DFT results

| Compound | Symmetry | Theory | Unit cell volume [Å³] | Number of formula units Z |
|---|---|---|---|---|
| Mn₂CoSn₃ | #65 | PBEsol | 209.6 | 2 |
| MgY2Zn2Cd2 | C2/m | r²SCAN | 308.6 | 2 |